Computed values

formula & symmetry & system & theory & remark & result \\
\hline
Ni8N & Pmma & (001) surface & r2SCAN meta-GGA & on (001), O next to Ni, H to N & E$_a$(H$_2$O(g) dissociative adsorption, r2SCAN) 0.67 eV; r²SCAN barrier height ΔE‡ for dissociating adsorbed H$_2$O 0.87 eV; energy of the H$_2$O dissociation transition state with the r2SCAN functional 0.67 eV; r2SCAN energy of H$_2$O fragments coadsorbed on neighboring sites 0.39 eV \\
manganese germanide (Mn$_5$Ge) & Cmmm, no. 65 & (010) facet & r2SCAN meta-GGA & on the Mn side of (010), with the saddle 0.22 eV below the gas & E$_a$(H$_2$O(g) dissociative adsorption, r2SCAN) 0.00 eV \\